| crystal | space group | method | result |
|---|---|---|---|
| Sr2Pd4AuBi3 | P-4m2 | r2SCAN+rVV10 | resistivity times mean free path along worst axis 36.2 ×10⁻¹⁶ Ω m² |
| AgPt$_8$Sr$_3$ | #160 | r2SCAN meta-GGA | resistivity times mean free path along worst axis 15.1 ×10⁻¹⁶ Ω m² |
| AlZn$_4$Ba$_4$ | #86 | r2SCAN meta-GGA | resistivity times mean free path along worst axis 34.4 ×10⁻¹⁶ Ω m² |
| ZrMoN | P4/nmm | r2SCAN meta-GGA | resistivity times mean free path along worst axis 13.2 ×10⁻¹⁶ Ω m² |
| CaAuBi | P63mc | r2SCAN+rVV10 | resistivity times mean free path along worst axis 283 ×10⁻¹⁶ Ω m² |
| Sn$_3$In$_3$Mg$_2$ | #47 | r2SCAN meta-GGA | resistivity times mean free path along worst axis 11.6 ×10⁻¹⁶ Ω m² |
| CoPt9Ga2 | P4/mmm | r2SCAN meta-GGA | resistivity times mean free path along worst axis 13.2 ×10⁻¹⁶ Ω m²; spin polarisation of current 7 % |
| AuMg$_2$Ca$_8$ | #12 | r2SCAN meta-GGA | resistivity times mean free path along worst axis 21.2 ×10⁻¹⁶ Ω m² |
| γ-TiCu | P4/nmm | r2SCAN meta-GGA | resistivity times mean free path along worst axis 16.1 ×10⁻¹⁶ Ω m² |
| AlAu$_2$Sc | #194 | r2SCAN meta-GGA | resistivity times mean free path along worst axis 18.8 ×10⁻¹⁶ Ω m² |
| Zn$_4$MgBa$_2$Si$_3$ | #115 | r2SCAN meta-GGA | resistivity times mean free path along worst axis 74.0 ×10⁻¹⁶ Ω m² |
| Pt2Cu3 | R-3m | r2SCAN meta-GGA | resistivity times mean free path along worst axis 14.4 ×10⁻¹⁶ Ω m² |
| ScPd5Ge | P4/mmm | r2SCAN meta-GGA | resistivity times mean free path along worst axis 26.8 ×10⁻¹⁶ Ω m² |
| Cu$_2$RuHf$_3$ | #123 | r2SCAN meta-GGA | resistivity times mean free path along worst axis 44.7 ×10⁻¹⁶ Ω m² |
| ordered Hf$_{0.5}$Ti$_{0.5}$As | #160 | r2SCAN meta-GGA | resistivity times mean free path along worst axis 134 ×10⁻¹⁶ Ω m² |
| LiCa4Ag3 | Pmm2 | r2SCAN meta-GGA | resistivity times mean free path along worst axis 19.6 ×10⁻¹⁶ Ω m² |